Calculated properties

crystal	symmetry	case	method	calculated E<sub>g</sub> [eV]
NiSbF<sub>5</sub>	P-1	-	HSE06	5.36
YLaGeS	R3m	-	HSE06	0.00
AuAgRu<sub>4</sub>Y<sub>6</sub>	I4/mmm	-	HSE06	0.00
Rb<sub>12</sub>GaGe<sub>4</sub>TaS<sub>18</sub>	Cm	-	HSE06	1.83
SrNa<sub>2</sub>SiO<sub>4</sub>	I-42m	-	DD-RSH-CAM	7.76
CsGeP	P3m1	-	M06-2X	2.69
VMn<sub>6</sub>O<sub>12</sub>	R-3	-	HSE06	0.00
V2RuRh9	P4/mmm	-	r2SCAN	0.00
Pb<sub>2</sub>O<sub>3</sub>	P2<sub>1</sub>/c	-	LDA	1.12
Pt<sub>4</sub>S<sub>5</sub>Te<sub>3</sub>	Pm	+1.5% shear strain between [100] and [010]	HSE06+D3(BJ)	0.00
La2(HPO3)3·H2O	C2/c	-	HSE06	7.24
SrNa<sub>6</sub>Br<sub>8</sub>	Fm-3m	-	HSE06	5.50